Calculated properties

Task: estimate the r2SCAN result for Ca2HfIr3 in P63/mmc.
Answer: cell volume V 230.3 Å³ and number of formula units Z 2

Task: estimate the SevenNet-l3i5 (machine-learned potential) result for TaNb3O8 in Cmmm.
Answer: conventional cell volume 294.0 Å³, number of atoms in the cell 24 and volume per atom 12.25 Å³

Task: estimate the r2SCAN result for Mn3Ga2Al2 in Cmmm.
Answer: unit cell volume 201.6 Å³, number of formula units Z 2 and volume per atom 14.40 Å³

Task: estimate the r2SCAN result for NaGdGe38Se8S32 in P1.
Answer: unit cell volume 1822 Å³ and number of formula units Z 1

Q: What does r2SCAN+rVV10 give for Y2PdTe2 in P-4m2?
A: The cell volume V is 128.5 Å³ and the number of formula units Z is 1.

Q: What does PBE+U give for GdRhAgIn3 in Pmma?
A: The conventional cell volume (Z = 2) is 266.6 Å³.

Task: estimate the r2SCAN+D3(BJ)-ATM+SOC result for InB3P2As2 in P3m1.
Answer: unit-cell volume (Z = 1) 125.6 Å³

Q: What does PET-OMat-S (machine-learned potential) give for Ir8Ge in I4/mmm?
A: The unit cell volume (18 atoms) is 263.2 Å³.

Q: What does PBEsol give for Cs2UBr6 in Fm-3m?
A: The unit cell volume is 1331 Å³, the number of formula units Z is 4 and the volume per atom is 36.97 Å³.

Task: estimate the r2SCAN result for antiperovskite Mn4N in Pm-3m.
Answer: unit cell volume 63.22 Å³ and number of atoms in the cell 5

Q: What does PBE+U give for PbV2F8 in I4/mmm?
A: The cell volume V is 301.0 Å³ and the number of formula units Z is 2.

Task: estimate the MS1 result for LaYTl2S4 in P2/m.
Answer: volume of the unit cell 225.0 Å³ and number of atoms in the cell 8

Q: What does r2SCAN give for TaTiRu2Ni2Pt2 in Cmmm?
A: The unit cell volume (16 atoms) is 221.0 Å³ and the volume per atom is 13.81 Å³.

Task: estimate the HSEsol result for Mg8Hg16Cd7SnS32 in I-42m.
Answer: volume of the unit cell 3123 Å³, number of formula units Z 2 and volume per atom 24.40 Å³

Task: estimate the r2SCAN-L result for alpha-cristobalite GaPO4.
Answer: unit cell volume 329.8 Å³ and number of formula units Z 4

Task: estimate the HSE06 result for CaSnTe2 in C2/m.
Answer: unit-cell volume 259.3 Å³ and number of formula units Z 2

Task: estimate the r2SCAN+rVV10 result for ErInSnCl6 in P312.
Answer: unit-cell volume (Z = 1) 282.6 Å³

Q: What does r2SCAN give for Tl2TiW3O12 in R-3m?
A: The unit-cell volume (hexagonal axes, Z = 3) is 805.1 Å³ and the volume per atom is 14.91 Å³.

Q: What does HSE06 give for Ta8N in P42/mnm?
A: The conventional cell volume is 299.1 Å³ and the number of formula units Z is 2.

Q: What does r2SCAN give for CsMnSbSe4 in I-4?
A: The cell volume is 495.3 Å³ and the number of formula units Z is 2.

Task: estimate the HSE06 result for GeSn4C in Cm.
Answer: cell volume V 305.9 Å³ and number of formula units Z 2

Task: estimate the r2SCAN result for CaAl2SiO6 in Cc.
Answer: unit cell volume 421.2 Å³ and number of atoms in the cell 40

Task: estimate the OFR2 result for Hf2HgN in P63/mmc.
Answer: unit cell volume 129.9 Å³ and number of atoms in the cell 8

Task: estimate the PET-MAD-S 1.6 (machine-learned potential) result for Ag3Al5 in Pmm2.
Answer: conventional cell volume (8 atoms) 130.4 Å³